Crystal; Case; Theory; Remark; Enthalpy of solution at saturation [eV]; Volume change [Å³ per solute atom]; Solute magnetic moment [Bohr magnetons]
awaruite (FeNi₃); Ru as a dilute alloying solute; r2SCAN; it replaces Fe; 0.44; 3.4; 1.6